DFT results

Ag6GeO4(SO4) [I4_1/amd] by r²SCAN -> computed VBM–CBM gap 0.0 eV